Crystal	Symmetry	Method	Remark	Result
Co2(OH)3Br	C2/m	r2SCAN+U	-	E_above_hull 0.0 meV per atom; ρ 4.00 g cm⁻³
RbK5F6	C2/m	r²SCAN	-	E_above_hull 4 meV per atom; E_coh 3.77 eV atom⁻¹; ρ 2.82 g cm⁻³
Ag3AmF8	C2/m	r²SCAN	-	E_above_hull 0.0 meV per atom; E_coh 3.71 eV atom⁻¹; ρ 6.80 g cm⁻³; formation energy per atom including spin-orbit coupling -2.235 eV atom⁻¹
Nd4N2Se3	C2/c	r²SCAN	4f levels left out	E_above_hull 0.0 meV per atom; ρ 6.43 g cm⁻³
C22H14BrN3	Cc	r2SCAN+rVV10	-	E_above_hull 248 meV per atom; E_coh 5.40 eV atom⁻¹; ρ 1.59 g cm⁻³
Tl5SbSe4Cl2	Amm2	r2SCAN+rVV10	-	E_above_hull 58 meV per atom; E_coh 2.93 eV atom⁻¹; ρ 6.62 g cm⁻³; formation energy per atom including spin-orbit coupling -0.536 eV atom⁻¹
PbInIO6	P312	r²SCAN	-	E_above_hull 0.0 meV per atom; E_coh 3.61 eV atom⁻¹; ρ 6.72 g cm⁻³; formation energy per atom including spin-orbit coupling -0.949 eV atom⁻¹
Tl4Pa3SbO12	Im-3m	r²SCAN	-	E_above_hull 34 meV per atom; E_coh 5.73 eV atom⁻¹; ρ 9.57 g cm⁻³; formation energy per atom including spin-orbit coupling -2.504 eV atom⁻¹